compound & symmetry & method & remark & RPA-calculated mean Li half-cell voltage on discharge to 0.05 V [V] \\
\hline
NiFeS4 & P2_1/c, monoclinic & the RPA on a reaction (on r2SCAN's orbitals, with some energies from r2SCAN) & from its rivals & 1.99 \\